DFT results

Fr2Cu3SnF12 (R-3m)
functional: r²SCAN
average volume per atom: 17 Å^3/atom

CaLaNS (R3m)
functional: r²SCAN
La quadrupolar coupling magnitude: 33.1 MHz
highest ν_NQR(La): 7.08 MHz
Vzz(N): 1.09 ×10²¹ V/m²
(Vxx − Vyy)/Vzz at the N site: 0.00
N quadrupolar coupling magnitude: 0.537 MHz
highest ν_NQR(N): 0.403 MHz

Mg2NbN3 (C2/c), Ti-on-Nb substitution (TiNb)
functional: HSE06
remark: further charges may be stable
(-/0) level relative to the valence band maximum: 0.02 eV
(-/0) level's depth below the conduction band minimum: 2.29 eV

K2SbClF6 (P1)
functional: r2SCAN shifted to the HSE06 gap
long-wavelength limit of the optical refractive index n∞: 1.43
electronic part of the relative permittivity (εel): 2.06
optical constant n at 589 nm: 1.45
double refraction at long wavelengths: 0.006
optical birefringence at 589 nm: 0.004
reciprocal dispersive power: 46

Ca3P4O13 (C2/c)
functional: r²SCAN
average Bader charge of Ca: 1.69 e
average Bader charge of P: 3.88 e
average Bader charge of O: -1.58 e

CaTe3O8 (C2/c), Cl-on-O substitution (ClO), 8f site, fractional coordinates 0.1, 0.24, 0.12
functional: r2SCAN with HSE06 band edges
emission FWHM at 300 K for hole capture in charge state -1: 0.64 eV

AuIr2Te4 (Fd-3m)
functional: r2SCAN+rVV10
remark: metallic, and in good metals electrons carry most of the heat
K/G: 3.63
vl: 3.62 km/s
speed of sound (transverse waves): 1.63 km/s
Debye-averaged speed of sound: 1.83 km/s
ΘD: 187 K
minimum lattice thermal conductivity: 0.45 W m⁻¹ K⁻¹

Rb2Cu2TiS4 (P4_2/mcm)
functional: r²SCAN
ΔHf: -1.2 eV/atom